r2SCAN+rVV10 predicts that melt-quenched amorphous B60H34Si6 (1.976 g/cc) (remark: a learned potential made the glass) has a κ_min (Cahill-Pohl, 300 K) of 1.9 W/(m K), a κ_min (Cahill-Pohl, high-T limit) of 3.3 W/(m K), a vL of 10.1 km/s and a vT of 5.86 km/s. r2SCAN+rVV10 gives melt-quenched amorphous (Al2O3)0.432(HfO2)0.4(La2O3)0.168 (remark: a learned potential made the glass) a κ_min (Cahill-Pohl, 300 K) of 1.0 W/(m K), a κ_min (Cahill-Pohl, high-T limit) of 1.2 W/(m K), a vL of 5.38 km/s and a vT of 2.92 km/s. r2SCAN+rVV10 predicts that melt-quenched amorphous Si0.84Ba0.06B0.05La0.05O1.328N0.375 (remark: a learned potential made the glass) has a κ_min (Cahill-Pohl, 300 K) of 1.0 W/(m K), a κ_min (Cahill-Pohl, high-T limit) of 1.2 W/(m K), a vL of 5.84 km/s and a vT of 3.34 km/s. r2SCAN+rVV10 predicts that melt-quenched amorphous (SnO2)0.726(In2O3)0.117(ZnO)0.156 (remark: a learned potential made the glass) has a κ_min (Cahill-Pohl, 300 K) of 0.94 W/(m K), a κ_min (Cahill-Pohl, high-T limit) of 1.1 W/(m K), a vL of 5.15 km/s and a vT of 2.65 km/s. r2SCAN+rVV10 gives melt-quenched amorphous Se (remark: a learned potential made the glass; its conductivities tend to be high) a κ_min (Cahill-Pohl, 300 K) of 0.22 W/(m K), a κ_min (Cahill-Pohl, high-T limit) of 0.22 W/(m K), a vL of 1.93 km/s and a vT of 1.01 km/s. r2SCAN+rVV10 predicts that melt-quenched amorphous (SiO2)0.744(La2O3)0.111(ZrO2)0.144 (remark: a learned potential made the glass) has a κ_min (Cahill-Pohl, 300 K) of 0.94 W/(m K), a κ_min (Cahill-Pohl, high-T limit) of 1.0 W/(m K), a vL of 5.18 km/s and a vT of 2.91 km/s. r2SCAN+rVV10 gives amorphous Zn54Ge26W20 oxide (remark: a learned potential made the glass) a κ_min (Cahill-Pohl, 300 K) of 0.74 W/(m K), a κ_min (Cahill-Pohl, high-T limit) of 0.79 W/(m K), a vL of 3.87 km/s and a vT of 2.04 km/s. r2SCAN+rVV10 gives melt-quenched amorphous Ge50Si7Sb13S30 (at.%) (remark: a learned potential made the glass; its conductivities tend to be high) a κ_min (Cahill-Pohl, 300 K) of 0.50 W/(m K), a κ_min (Cahill-Pohl, high-T limit) of 0.53 W/(m K), a vL of 3.69 km/s and a vT of 2.16 km/s. r2SCAN+rVV10 predicts that amorphous Ta38Al31Hf31 oxide (remark: a learned potential made the glass) has a κ_min (Cahill-Pohl, 300 K) of 0.89 W/(m K), a κ_min (Cahill-Pohl, high-T limit) of 0.98 W/(m K), a vL of 4.69 km/s and a vT of 2.48 km/s. r2SCAN+rVV10 gives amorphous Sb34Ge17Se49 (remark: a learned potential made the glass; its conductivities tend to be high) a κ_min (Cahill-Pohl, 300 K) of 0.29 W/(m K), a κ_min (Cahill-Pohl, high-T limit) of 0.29 W/(m K), a vL of 2.42 km/s and a vT of 1.32 km/s. r2SCAN+rVV10 gives melt-quenched amorphous Sb34Te66 (at.%) (remark: a learned potential made the glass; its conductivities tend to be high) a κ_min (Cahill-Pohl, 300 K) of 0.24 W/(m K), a κ_min (Cahill-Pohl, high-T limit) of 0.24 W/(m K), a vL of 2.27 km/s and a vT of 1.20 km/s. r2SCAN+rVV10 gives melt-quenched amorphous (TiO2)0.575(Ta2O5)0.149(ZrO2)0.276 (remark: a learned potential made the glass) a κ_min (Cahill-Pohl, 300 K) of 1.0 W/(m K), a κ_min (Cahill-Pohl, high-T limit) of 1.2 W/(m K), a vL of 5.54 km/s and a vT of 2.88 km/s. r2SCAN+rVV10 gives amorphous Ge25Sb9Se61Te5 (remark: a learned potential made the glass; its conductivities tend to be high) a κ_min (Cahill-Pohl, 300 K) of 0.26 W/(m K), a κ_min (Cahill-Pohl, high-T limit) of 0.26 W/(m K), a vL of 2.21 km/s and a vT of 1.21 km/s. r2SCAN+rVV10 predicts that melt-quenched amorphous As50Sb14Se36 (at.%) (remark: a learned potential made the glass; its conductivities tend to be high) has a κ_min (Cahill-Pohl, 300 K) of 0.28 W/(m K), a κ_min (Cahill-Pohl, high-T limit) of 0.28 W/(m K), a vL of 2.28 km/s and a vT of 1.22 km/s. r2SCAN+rVV10 gives melt-quenched amorphous Si0.74Mg0.18La0.08O1.145N0.423 (remark: a learned potential made the glass) a κ_min (Cahill-Pohl, 300 K) of 1.2 W/(m K), a κ_min (Cahill-Pohl, high-T limit) of 1.5 W/(m K), a vL of 6.82 km/s and a vT of 3.86 km/s. r2SCAN+rVV10 gives melt-quenched amorphous (In2O3)0.37(SnO2)0.63 (remark: a learned potential made the glass) a κ_min (Cahill-Pohl, 300 K) of 0.91 W/(m K), a κ_min (Cahill-Pohl, high-T limit) of 1.0 W/(m K), a vL of 5.05 km/s and a vT of 2.53 km/s.